Crystal & Space group & Theory & Real part of the relative permittivity at 633 nm & Imaginary part of the dielectric function at 633 nm \\
\hline
Mg$_2$Zn$_2$Ga$_3$ & C2/m, #12 & DFT-r2SCAN & -27 & 27 \\